Simulation summary

Crystal  Space group  System  Method  Result
Fr₂MoCl₆  #225  -  r²SCAN+U+rVV10  energy above the convex hull 0.0 meV/atom; calculated density 4.52 g cm⁻³; spin-orbit-corrected formation energy per atom -1.724 eV/atom
Mg₄In₂N  #141  -  r²SCAN  In 5s electron count per atom (filled states) 1.5; occupied In 5s band centre relative to EF -5.78 eV; In 5p electron count per atom (filled states) 3.2; occupied In 5p band centre relative to EF -2.72 eV; N 2p electron count per atom (filled states) 5.0; occupied N 2p band centre relative to EF -3.89 eV
Sr₂TiIrO₆  #225  -  r²SCAN  imaginary part of the interband dielectric function at 0.5 eV 1.3; imaginary part of the interband dielectric function at 0.75 eV 0.30; imaginary part of the interband dielectric function at 1 eV 0.10; imaginary part of the interband dielectric function at 1.25 eV 0.04; imaginary part of the interband dielectric function at 1.5 eV 0.01; imaginary part of the interband dielectric function at 2 eV 0.02
HfZrCo2  Fm-3m  -  r²SCAN  shortest Hf–Co bond length 2.76 Å; shortest Zr–Co bond length 2.76 Å
TiFeRuSi  #216  C_Si, at the allowed chemical potentials that minimize its formation energy  r²SCAN with HSE06 band edges  formation energy in the 0 charge state with the Fermi level at the valence band maximum 5.19 eV
CeAm₂O₆  #164  -  r²SCAN  density of states at the Fermi level with spin-orbit coupling 0.70 per eV per atom
HfMnRuIr  F-43m  -  r²SCAN  bulk elastic modulus 209 GPa
Ag₅BS₄  #59  -  r²SCAN  average frequency weighted by the Ag partial VDOS 83 1/cm; average frequency weighted by the B partial VDOS 555 1/cm; average frequency weighted by the S partial VDOS 256 1/cm